First-principles data

We ran MACE-MPA-0 (machine-learned potential) on Ga3VNb4 (space group I4/mcm, #140) and found that its Voigt–Reuss–Hill shear modulus is 81.29 GPa, its Young's modulus E in the Hill approximation is 210.5 GPa, its C11 is 291.6 GPa, its C12 is 122.7 GPa, its C13 is 104.1 GPa and its C33 is 292.8 GPa.